When BaCaPt2O6 (Amm2) is calculated with DFT (PBEsol), the frequency of the lowest Γ-point optical mode (negative values denote imaginary frequencies) is 87.68 1/cm.

We ran r2SCAN meta-GGA on In2Al2PAs3 (P3m1) (-2.4% biaxial strain in the (10-10) plane) and found that its frequency of the lowest Γ-point optical mode (negative values denote imaginary frequencies) is 40.21 1/cm.

We ran DFT (PBEsol) on monoclinic Nb₁₀SnPb (C2/m, #12) (-2.25% [100] uniaxial strain, lateral dimensions fixed) and found that its frequency of the lowest Γ-point optical mode (negative values denote imaginary frequencies) is 63.54 1/cm.

When orthorhombic Sc₃As₂S (Immm, #71) (at a pressure of 15 GPa) is calculated with PET-MAD-S 1.6 (machine-learned potential), the frequency of the lowest Γ-point optical mode (negative values denote imaginary frequencies) is 97.07 1/cm.

We ran r2SCAN meta-GGA on orthorhombic InGaAlSb₃ (Cmc2₁, #36) and found that its frequency of the lowest Γ-point optical mode (negative values denote imaginary frequencies) is 33.95 1/cm, its Tr(κ_L)/3 at 300 K is 14.43 W m-1 K-1 and its isotopically pure lattice thermal conductivity κ_pure at 300 K, averaged over x, y and z is 14.55 W m-1 K-1.

We ran PET-OMat-S (machine-learned potential) on tetragonal V₄NiZn (P4/mmm, #123) and found that its frequency of the lowest Γ-point optical mode (negative values denote imaginary frequencies) is 68.61 1/cm.

We ran r2SCAN meta-GGA on C15 CaPd2 (Fd-3m) and found that its frequency of the lowest Γ-point optical mode (negative values denote imaginary frequencies) is 66.33 1/cm.

We ran DFT (PBEsol) on Zr2As (I4/mmm) (on the lattice of Ti2As) and found that its frequency of the lowest Γ-point optical mode (negative values denote imaginary frequencies) is 122.1 1/cm.

We ran PET-MAD-S 1.6 (machine-learned potential) on monoclinic InAl₄BN₆ (Cm, #8) and found that its frequency of the lowest Γ-point optical mode (negative values denote imaginary frequencies) is -280.5 1/cm.

When orthorhombic LuGa₂N₃ (Imm2, #44) (cell parameters taken from LuAl₂N₃) is calculated with HSE06 hybrid DFT, the frequency of the lowest Γ-point optical mode (negative values denote imaginary frequencies) is 108.8 1/cm.

We ran DFT (PBEsol) on rhombohedral LuTiN₂ (R3̄m, #166) and found that its frequency of the lowest Γ-point optical mode (negative values denote imaginary frequencies) is 167.9 1/cm, its basal-plane resistivity due to electron-phonon scattering at 300 K is 17.28 μΩ·cm, its phonon-limited resistivity along the c axis at 300 K is 13.37 μΩ·cm, its total EPC strength λ is 0.438 and its electron mean free path at 300 K is 6.863 nm.

We ran DFT (PBEsol) on tetragonal CaIrSn (P4/nmm, #129) (at a pressure of 3 GPa) and found that its frequency of the lowest Γ-point optical mode (negative values denote imaginary frequencies) is 88.57 1/cm.

When trigonal K₂AgIrCl₆ (P3̄m1, #164) (+1% [11̄00] uniaxial strain) is calculated with MACE-MPA-0 (machine-learned potential), the frequency of the lowest Γ-point optical mode (negative values denote imaginary frequencies) is -31.47 1/cm.

When tetragonal MgZn₂O₃ (I4/mmm, #139) ((001) plane strained biaxially by +0.8%) is calculated with DFT (PBEsol), the frequency of the lowest Γ-point optical mode (negative values denote imaginary frequencies) is 123.2 1/cm, the Tr(κ_L)/3 at 300 K is 11.17 W m-1 K-1, the lattice thermal conductivity perpendicular to the c axis at 300 K is 12.18 W m-1 K-1 and the isotopically pure lattice thermal conductivity κ_pure at 300 K, averaged over x, y and z is 11.30 W m-1 K-1.

We ran r2SCAN meta-GGA on ReB2-type RuB2 (P63/mmc) (+1% uniaxial strain along [0001]) and found that its frequency of the lowest Γ-point optical mode (negative values denote imaginary frequencies) is 176.4 1/cm.

We ran PET-OMat-S (machine-learned potential) on rhombohedral Sc₂GeS (R3̄m, #166) and found that its frequency of the lowest Γ-point optical mode (negative values denote imaginary frequencies) is 175.6 1/cm.